Compound & Symmetry & System & Theory & Remark & Result \\
\hline
LiLuCuAl & F-43m & - & r2SCAN & - & interband ε2 (0.5 eV) 0.02; interband ε2 (0.75 eV) 6.4; interband ε2 (1 eV) 41; interband ε2 (1.25 eV) 34; interband ε2 (1.5 eV) 27; interband ε2 (2 eV) 17 \\
2H-moly disulfide & P6$_{3}$/mmc, #194 & - & HSE06 + SOC & - & undoped Seebeck coefficient with scattering by density of states (900 K) 690 μV/K \\
chromium monouranate (CrUO$_{4}$) & Pbcn, #60 & - & r²SCAN+U & without scattering by spins & lattice thermal conductivity along a at 300 K by the Boltzmann equation in r2SCAN+U 13.19 W/(m K); lattice thermal conductivity along b at 300 K by the Boltzmann equation in r2SCAN+U 7.32 W/(m K); lattice thermal conductivity along c at 300 K by the Boltzmann equation in r2SCAN+U 11.84 W/(m K); lattice thermal conductivity in its best direction at 300 K by the Boltzmann equation in r2SCAN+U 13.19 W/(m K); mean lattice thermal conductivity with one isotope of each element at 300 K by the Boltzmann equation in r2SCAN+U 10.84 W/(m K) \\
Ca6Bi2AsP & P21/c & Bi on As's site & HSE06 & further charges may be stable & transition level above valence band (+2/0) 0.06 eV; transition level below conduction band (+2/0) 1.31 eV \\
Ca3PdAu2Sn3 & P-62m & - & r2SCAN & - & field gradient Vzz (Sn) 9.83 ×10²¹ V/m²; field gradient's asymmetry (Sn) 0.71 \\
V$_{3}$B$_{2}$ & P4/mbm, #127 & - & r2SCAN & - & mean linear thermal expansion (1000 K) 7.3 ppm/K; mean linear thermal expansion (1300 K) 7.5 ppm/K \\
CuMgO2 & Cmme & - & r2SCAN & - & shear modulus 89.5 GPa; Young's modulus 227 GPa; Poisson ratio 0.27; density 5.28 g/cm³; hydrostatic bulk modulus 157 GPa; universal anisotropy index 0.27 \\
Zn$_{2}$Sn$_{2}$AsP$_{3}$ & C2, #5 & (110) surface plane & r2SCAN & may be polar & surface energy 0.89 J/m² \\
Cs2SrZn2Se3S & Cm & - & PBEsol & - & lowest optical phonon at the zone centre (negative if imaginary) 43.26 cm⁻¹ \\
Zn$_{2}$GeSiN$_{4}$ & I$\bar{4}$, #82 & - & r2SCAN & - & electron mass (in the ab plane) 0.27 m_e; electron mass (along c) 0.27 m_e \\
CsCaNpBr6 & P-31c & - & r²SCAN+rVV10 & - & distance to the next valence band of its spin 0.00 eV; distance to the valence top of the other spin 2.22 eV \\
2H-LiNbS$_{2}$ & - & - & HSE06 + SOC & - & undoped carriers of each sign (600 K) 1.3e+15 per cm³; undoped carriers of each sign (900 K) 1e+17 per cm³ \\
Ag$_{2}$AuIn & I$\bar{4}$m2, #119 & - & r2SCAN & - & shear modulus 21.6 GPa; Young's modulus 60.6 GPa; Poisson ratio 0.40; density 11.9 g/cm³; hydrostatic bulk modulus 103 GPa; universal anisotropy index 3.4 \\
BaAu2Ga6 & P4/mmm & - & r2SCAN & - & mean Bader charge (Ba) 1.33 e; mean Bader charge (Au) -0.88 e; mean Bader charge (Ga) 0.07 e \\
Y$_{3}$CoZn & P$\bar{1}$, #2 & - & r2SCAN & - & resistivity times mean free path along worst axis 68.6 ×10⁻¹⁶ Ω m² \\
NiPt$_{2}$Se$_{6}$ & C2/m, #12 & - & r²SCAN+rVV10 & - & elastic constant (C44) 47.8 GPa; elastic constant (C55) 11.1 GPa; elastic constant (C66) 7.6 GPa; elastic constant (C15) 1.2 GPa; elastic constant (C25) 5.1 GPa; elastic constant (C35) 21.3 GPa \\